First-principles data

crystal  symmetry  functional  result
Ag3TiF7  R3m  r2SCAN meta-GGA  unit cell volume (hexagonal axes) 435.8 Å³; number of formula units Z 3; volume per atom 13.21 Å³
TaAs  P-6m2  DFT (PBE)  volume of the unit cell (2 atoms) 35.55 Å³
Tc2Al2Ge  P-3m1  r2SCAN meta-GGA  unit cell volume (5 atoms) 81.15 Å³; volume per atom 16.23 Å³
LiCaBi  Pnma  r2SCAN meta-GGA  cell volume V (12 atoms) 312.4 Å³